DFT results

Q: What does SevenNet-l3i5 (machine-learned potential) give for BaFe₂Se₄ [I4/m] (remark: not the ground state)?
A: The volume of the unit cell is 338.1 Å³ and the number of formula units Z is 2.

Q: What does r2SCAN+rVV10 give for PtZrSe₄ [P-3m1]?
A: The unit-cell volume (12 atoms) is 290.0 Å³ and the volume per atom is 24.17 Å³.

Task: estimate the DFT-r2SCAN result for LiYAl₂ [Fm-3m].
Answer: unit cell volume 323.4 Å³ and number of formula units Z 4

Task: estimate the r2SCAN+D3(BJ)-ATM result for Na₂ZrCl₆ [I4/m].
Answer: cell volume 475.0 Å³ and number of formula units Z 2

Task: estimate the DFT-PBEsol result for La₃Pd₂Ge₄ [C2/m].
Answer: unit cell volume 404.0 Å³ and number of atoms in the cell 18

Task: estimate the SCAN+rVV10 result for WRu₂Si [P4/mmm].
Answer: cell volume V (Z = 1) 53.01 Å³

Q: What does DFT-PBEsol give for rock salt MgSe?
A: The unit cell volume (8 atoms) is 161.7 Å³ and the volume per atom is 20.21 Å³.

Q: What does DFT-r2SCAN give for Ca3LaCu [R-3m]?
A: The volume of the conventional unit cell (hexagonal axes) is 1146 Å³ and the number of formula units Z is 6.

Task: estimate the PET-OMat-S (machine-learned potential) result for ZrGe [Cmcm].
Answer: volume of the conventional unit cell 152.6 Å³, number of formula units Z 4 and volume per atom 19.08 Å³

Task: estimate the r2SCAN+rVV10 result for YRh3Ga2 [P6/mmm].
Answer: conventional cell volume (6 atoms) 100.1 Å³ and volume per atom 16.68 Å³

Task: estimate the r2SCAN+rVV10 result for HfZrSe₂Te₂ [P-3m1].
Answer: unit-cell volume 167.7 Å³, number of atoms in the cell 6 and volume per atom 27.96 Å³

Q: What does r2SCAN+rVV10 give for W₃MoTe₂Se₆ [P-6m2]?
A: The conventional cell volume (12 atoms) is 261.8 Å³.

Task: estimate the PET-OMAD-S+D3(BJ) (machine-learned potential) result for Bi2Sb2S3 [R-3m].
Answer: volume of the unit cell (hexagonal axes) 527.8 Å³ and number of formula units Z 3

Task: estimate the rev-vdW-DF2 result for HfTi₂In [Pmmm].
Answer: unit cell volume (Z = 1) 77.10 Å³

Task: estimate the DFT-r2SCAN result for RbMgCuC₄ [I-4m2].
Answer: cell volume V (14 atoms) 409.1 Å³

Q: What does DFT (LDA) give for AlBN₂ [P-6m2]?
A: The cell volume is 43.02 Å³ and the number of atoms in the cell is 4.

Task: estimate the optB86b-vdW result for LiTiPtIn [F-43m].
Answer: cell volume 252.6 Å³ and number of formula units Z 4

Task: estimate the DFT-r2SCAN result for NiRh₄Zn [C2/m].
Answer: volume of the conventional unit cell 158.5 Å³ and number of atoms in the cell 12

Task: estimate the DFT (LDA) result for Hf2BO [R-3m].
Answer: unit cell volume (hexagonal axes) 147.7 Å³, number of atoms in the cell 12 and volume per atom 12.31 Å³

Task: estimate the DFT-r2SCAN result for Rh3Se8 [R-3].
Answer: volume of the unit cell (hexagonal axes) 654.4 Å³ and number of atoms in the cell 33

Q: What does DFT-r2SCAN give for Tl₂RhF₈ [C2/m]?
A: The unit cell volume is 304.0 Å³, the number of formula units Z is 2 and the volume per atom is 13.82 Å³.

Q: What does r2SCAN+rVV10 give for L10 TiGa [P4/mmm]?
A: The conventional cell volume is 30.58 Å³ and the number of atoms in the cell is 2.

Task: estimate the DFT-PBEsol result for LiCoSe₂ [R-3m].
Answer: volume of the conventional unit cell (hexagonal axes, 12 atoms) 196.5 Å³

Task: estimate the DFT-PBEsol result for quartz-type BAsO₄.
Answer: conventional cell volume 187.2 Å³ and number of atoms in the cell 18

Task: estimate the SCAN+rVV10 result for Po3AsP [P2/c].
Answer: unit cell volume 565.1 Å³ and number of formula units Z 4

Q: What does BLYP give for MgY2GeO6 [R-3]?
A: The volume of the unit cell (hexagonal axes, Z = 3) is 359.3 Å³.

Q: What does r2SCAN+rVV10 give for OsPt3Sb3As3Te2 [P21]?
A: The volume of the unit cell (24 atoms) is 499.0 Å³.

Task: estimate the PET-MAD-S 1.6 (machine-learned potential) result for AuCu2 [I4/mmm].
Answer: conventional cell volume 81.02 Å³ and number of formula units Z 2

Q: What does DFT-r2SCAN give for RuCo7 [Pmmm]?
A: The unit cell volume (8 atoms) is 90.73 Å³.

Q: What does MACE-MPA-0 (machine-learned potential) give for Cu2As [P4/nmm]?
A: The unit cell volume (6 atoms) is 86.84 Å³ and the volume per atom is 14.47 Å³.

Q: What does DFT-PBEsol give for SmNiRuGe₂ [I-4m2]?
A: The unit cell volume is 170.2 Å³ and the number of atoms in the cell is 10.

Q: What does PBE+rVV10L give for ordered Ta₀.₅Nb₀.₅N [Pmm2]?
A: The volume of the unit cell (4 atoms) is 43.88 Å³.